Ba3BiN (R3m), element: Ba
functional: PBEsol, harmonic
root-mean-square displacement of Ba along one axis at 298 K by PBEsol: 0.163 Å